DFT results

Zr3Ag4Zn2 [Cccm] | r²SCAN+rVV10, at 300 K with vibrations | r2SCAN volume at 300 K including vibrational effects: 17.87 Å3/atom